Ba-Bi compound Ba₃Bi₂ (P3̄m1, No. 164), at 600 kelvin; r2SCAN+rVV10; frequency below which heat is carried in 100 nm grains (50%) 29 cm-1; frequency below which heat is carried in 100 nm grains (90%) 67 cm-1
Bi2O2(TeO3) (P1); r2SCAN+rVV10; lowest optical vibration at Γ 32 cm⁻¹; highest vibration at Γ, with the longitudinal shift 771 cm⁻¹; static permittivity across the layers 18.18
Hf-Zr-Nb-Au compound HfZrNbAu (P4mm, No. 99); DFT (r2SCAN); plasma frequency 5.26 eV; rms Fermi velocity 4.83 ×10⁵ m/s; resistivity times mean free path 8.94 ×10⁻¹⁶ Ω m²; lowest plasma frequency 4.56 eV; highest plasma frequency 5.58 eV; resistivity times mean free path along best axis 7.99 ×10⁻¹⁶ Ω m²
LN-type ZnTiO₃; DFT (r2SCAN); hydrostatic bulk modulus 192 GPa